| Crystal | Symmetry | Functional | Result |
|---|---|---|---|
| tetragonal CsZn₄N₂As | P4/mmm, #123 | GGA-PBEsol | volume of the unit cell (8 atoms) 137.0 Å³ |
| KTiPCl | R3m | DFT-LDA | unit cell volume (hexagonal axes, Z = 3) 249.4 Å³ |